Simulation summary

crystal  space group  theory  MLIP-predicted specific heat at constant pressure at room temperature [J/(mol K)]  observed
HfGeO4 (hafnium germanate)  I41/a, No. 88  a learned potential, quasi-harmonic to first order, at constant pressure, without any electrons' part, on a structure that the potential relaxed and DFT didn't  106.2  -
Ca4O19Re6  I23, No. 197  a learned potential, quasi-harmonic to first order, at constant pressure, without any electrons' part, on a structure that the potential relaxed and DFT didn't  557  -
alpha-Al2O3  R-3c  a learned potential, quasi-harmonic to first order, at constant pressure, without any electrons' part, on a structure that the potential relaxed and DFT didn't  78.5  heat capacity 79.04 J/(mol K) (α, corundum, 298 K)
GdO24Sc15  R-3, No. 148  a learned potential, quasi-harmonic to first order, at constant pressure, without any electrons' part, on a structure that the potential relaxed and DFT didn't  756  -
ordered Mg0.5Cd0.5Ni  Fm-3m, No. 225  a learned potential, quasi-harmonic to first order, at constant pressure, on a structure that the potential relaxed and DFT didn't  48.0  -
Ga4Mg3NbNi8  Pm-3m, No. 221  a learned potential, quasi-harmonic to first order, at constant pressure, without any electrons' part, on a structure that the potential relaxed and DFT didn't  381  -
CuMn13Te24Zn10  C222, No. 21  a learned potential, quasi-harmonic to first order, at constant pressure, without any electrons' part, on a structure that the potential relaxed and DFT didn't  1157  -
Pt3Ta  Pmmn, No. 59  a learned potential, quasi-harmonic to first order, at constant pressure, on a structure that the potential relaxed and DFT didn't  98.0  -
ScNiCuGa  F-43m  a learned potential, quasi-harmonic to first order, at constant pressure, without any electrons' part, on a structure that the potential relaxed and DFT didn't  97.2  -
GeHf3O8  I-42m, No. 121  a learned potential, quasi-harmonic to first order, at constant pressure, without any electrons' part, on a structure that the potential relaxed and DFT didn't  220  -
TiSn2O6  P42/mnm  a learned potential, quasi-harmonic to first order, at constant pressure, without any electrons' part, on a structure that the potential relaxed and DFT didn't  165.6  -
ScIn3S6  P-31c  a learned potential, quasi-harmonic to first order, at constant pressure, without any electrons' part, on a structure that the potential relaxed and DFT didn't  226  -
cubic nickel monoxide (NiO)  -  a learned potential, quasi-harmonic to first order, at constant pressure, on a structure that the potential relaxed and DFT didn't  41.0  heat capacity 44.31 J/(mol K) (298 K)
YGeSbO6  P312  a learned potential, quasi-harmonic to first order, at constant pressure, without any electrons' part, on a structure that the potential relaxed and DFT didn't  161.1  -
rocksalt scandium arsenide (ScAs)  -  a learned potential, quasi-harmonic to first order, at constant pressure, without any electrons' part, on a structure that the potential relaxed and DFT didn't  46.8  -
orthorhombic calcium hafnate (CaHfO3)  -  a learned potential, quasi-harmonic to first order, at constant pressure, without any electrons' part, on a structure that the potential relaxed and DFT didn't  100.5  -